r²SCAN+rVV10 gives Ruddlesden-Popper CdCs2Cl4 (remark: without LO-TO splitting) a maximum zone-center phonon frequency (no LO-TO splitting) of 249 cm-1.